r2SCAN shifted to the HSE06 gap run on NASICON-type O24P6SnTi4 finished: refractive index in the long-wavelength limit = 1.89, ion-clamped dielectric constant = 3.57, RI at 589 nm = 1.95, optical birefringence (λ → ∞) = 0.046, birefringence at 589 nm = 0.056, V-number = 19
r2SCAN+U run on CaFeF5 (C2/c) finished: Fe 3d PDOS per atom integrated over occupied states = 5.5, Fe 3d-band center vs. VBM (occupied states) = -5.16 eV, F 2p PDOS per atom integrated over occupied states = 5.7, F 2p-band center vs. VBM (occupied states) = -2.20 eV
GGA-PBEsol run on Cu2CrScO4 (P2/m), on the lattice of Cu2CrGaO4 finished: mean distance to the closest neighbouring atom = 1.852 Å, mean Sc-site bond distance (CN = 6) = 2.030 Å
r2SCAN+rVV10 run on BaS2Zn (No. 62) finished: average atomic basin volume of barium from Bader analysis = 25.9 Å³, average atomic basin volume of zinc from Bader analysis = 13.1 Å³, average atomic basin volume of sulfur from Bader analysis = 29.4 Å³
r2SCAN+rVV10 with HSE06 band edges run on Cu3S8Ta2Tl3 (No. 5), manganese at the tantalum position (MnTa), under the most favorable growth conditions for the defect finished: defect formation energy of the -1 charge state for EF at the valence band edge = 1.89 eV, defect formation energy of the -2 charge state for EF at the valence band edge = 3.43 eV, defect formation energy of the -3 charge state for EF at the valence band edge = 5.18 eV
HSE run on Ir7Ti (No. 225) finished: lowest zone-center optical phonon frequency (negative if imaginary) = 107.7 cm^-1
r2SCAN with HSE06 band edges run on marcasite-type FeSe2, fluorine at the selenium position (FSe) finished: zero-phonon line energy E_ZPL for capture of a hole by the defect with charge -1 = 0.93 eV, Franck–Condon shift for hole capture at charge -1 = 0.19 eV, mean phonon energy Eph for capture of a hole by the -1 charge state = 28 meV, lower-bound Huang-Rhys factor for capture of a hole by the defect with charge -1 = 6.9, classical activation energy for non-radiative capture of a hole by the defect with charge -1 = 0.69 eV, photoluminescence peak energy for radiative recombination of a valence-band hole with the defect in charge state -1 = 0.73 eV
r2SCAN + spin-orbit coupling run on MgHfWO6 (P42nm), holes finished: Seebeck coefficient (1e+18 cm⁻³ doping, 300 K) = 588 uV/K, Seebeck coefficient (1e+19 cm⁻³ doping, 300 K) = 390 uV/K, Seebeck coefficient (1e+20 cm⁻³ doping, 300 K) = 201 uV/K, Seebeck coefficient (1e+21 cm⁻³ doping, 300 K) = 57 uV/K
r2SCAN+U run on CoGeTeO6 (P-31c), at 300 K finished: median MFP of heat-carrying phonons = 52 nm, median group velocity of heat-carrying phonons = 3.4 km/s, median phonon scattering time for heat-carrying modes = 14 ps
r²SCAN run on Li2PuS6Zr2 (No. 12) finished: net magnetization = 0.00 μ_B/atom
PBEsol+DMFT at 600 K with a fixed double counting run on Mn3Pd (No. 115) finished: magnetic-ion share of the DMFT DOS at the gap edge where that share is smaller (0 if gapless or if a wide band sets the gap) = 0.00 %, average long-lived magnetic moment of the Mn atoms from DMFT = 3.70 μB
r2SCAN+rVV10 run on C20H10O2 (No. 15) finished: C 2p PDOS per atom integrated over occupied states = 2.6, C 2p-band center vs. VBM (occupied states) = -5.73 eV, H 1s PDOS per atom integrated over occupied states = 0.7, H 1s-band center vs. VBM (occupied states) = -6.74 eV, O 2p PDOS per atom integrated over occupied states = 4.0, O 2p-band center vs. VBM (occupied states) = -6.16 eV
PBEsol+SOC run on zinc-blende MgSe (F-43m), Ni substituting for Mg, 1 in 27 finished: net magnetic moment of the simulation cell (spin only) = 1.993 μB, maximum local spin moment = 1.236 μB, maximum absolute site-resolved orbital moment m_orb = 0.179 μB
r²SCAN run on CuSn2Sr (No. 63) finished: real part of the dielectric constant at a wavelength of 633 nm = 2.0, imaginary part of the relative permittivity at 633 nm = 16
r²SCAN run on F10Hg4Sr (No. 87) finished: hull distance = 5 meV/atom, cohesive energy per atom = 2.96 eV/atom, crystallographic density Dx = 8.18 g/cm^3, DFT+SOC formation energy = -2.116 eV/atom
full matrix elements in PBEsol, on HSE06's bands run on BeMgP4Sn2 (No. 82) finished: electron mobility calculated with full electron–phonon matrix elements = 530 cm2/V·s